DFT results

## half-Heusler NiZnSb
DFT (r2SCAN) results
interband ε2 (0.5 eV): 25
interband ε2 (0.75 eV): 6.6
interband ε2 (1 eV): 3.2
interband ε2 (1.25 eV): 2.4
interband ε2 (1.5 eV): 5.2
interband ε2 (2 eV): 10

## La6LuSe8 (Fm-3m)
PET-OMat-S (machine-learned potential) results
volume: 30 Å³ per atom

## orthorhombic MgFeAl4 (Pmma)
DFT (r2SCAN) results
states at the Fermi level: 0.25 per eV per atom

## monoclinic Pa6C5H (C2/m)
DFT (r2SCAN) results
plasma frequency: 4.28 eV
rms Fermi velocity: 4.25 ×10⁵ m/s
resistivity times mean free path: 12.1 ×10⁻¹⁶ Ω m²
lowest plasma frequency: 4.12 eV
highest plasma frequency: 4.37 eV
resistivity times mean free path along best axis: 11.6 ×10⁻¹⁶ Ω m²